DFT results

Task: estimate the optB88-vdW result for PdTe<sub>4</sub> (No. 53).
Answer: DOS near E<sub>F</sub> (about ±0.4 eV) 0.503 states/eV per atom

Task: estimate the hybrid DFT (HSE06) result for Mo<sub>3</sub>Ti<sub>2</sub>S<sub>5</sub>Se<sub>5</sub> (No. 8).
Answer: DOS near E<sub>F</sub> (about ±0.4 eV) 0.260 states/eV per atom

Task: estimate the BEEF-vdW result for Ga<sub>6</sub>AsP<sub>2</sub>Sb<sub>3</sub> (No. 12).
Answer: DOS near E<sub>F</sub> (about ±0.4 eV) 0.443 states/eV per atom

Task: estimate the DFT-PBEsol result for La<sub>2</sub>Pt<sub>2</sub>SbP (No. 156).
Answer: DOS near E<sub>F</sub> (about ±0.4 eV) 0.409 states/eV per atom

Q: What does DFT (r2SCAN) give for neutral gallium on the platinum site (next to 3 Ca, 2 Ga and 4 Sn) in Ca<sub>2</sub>Pt<sub>2</sub>GaSn<sub>3</sub> (No. 8) (32-atom cell)?
A: The DOS near E<sub>F</sub> (about ±0.4 eV) is 0.298 states/eV per atom.

Q: What does DFT-PBEsol give for a neutral oxygen-site vacancy (3-fold site) in RbAmCO<sub>5</sub> (No. 194) (48-atom cell) (remark: doubtful)?
A: The DOS near E<sub>F</sub> (about ±0.4 eV) is 0.441 states/eV per atom and the electron spin polarization in an energy window around E<sub>F</sub> is 100 %.

Q: What does DFT-PBEsol give for indium substituting for aluminum (8-fold site) in HfMnIr<sub>2</sub>Co<sub>2</sub>Al<sub>2</sub> (No. 115) (1 in 8)?
A: The DOS near E<sub>F</sub> (about ±0.4 eV) is 0.307 states/eV per atom, the electron spin polarization in an energy window around E<sub>F</sub> is 47.98 %, the net μ<sub>spin</sub> per cell is 20.01 μ_B and the highest spin moment of any atom is 3.153 μ_B.

Q: What does BEEF-vdW give for Li substituting for Ga in Cu6ZnGa (P-6m2) (1 in 6)?
A: The DOS near E<sub>F</sub> (about ±0.4 eV) is 0.292 states/eV per atom.

Task: estimate the HSE12s result for N substituting for B in YRh3B2 (P6/mmm) (1 in 12).
Answer: DOS near E<sub>F</sub> (about ±0.4 eV) 0.291 states/eV per atom

Q: What does hybrid DFT (HSE06) give for lanthanum substituting for scandium in Sc<sub>3</sub>O (No. 167) (1 in 24)?
A: The DOS near E<sub>F</sub> (about ±0.4 eV) is 0.700 states/eV per atom.

Task: estimate the AM05 result for anticotunnite dimagnesium germanide (+0.8% biaxial strain in the (001) plane).
Answer: DOS near E<sub>F</sub> (about ±0.4 eV) 0.222 states/eV per atom

Task: estimate the DFT-PBEsol result for silver substituting for gold in Mn<sub>2</sub>AuS<sub>4</sub> (No. 227) (1 in 4).
Answer: DOS near E<sub>F</sub> (about ±0.4 eV) 0.537 states/eV per atom, electron spin polarization in an energy window around E<sub>F</sub> -64.48 %, net μ<sub>spin</sub> per cell 19.88 μ_B and highest spin moment of any atom 2.384 μ_B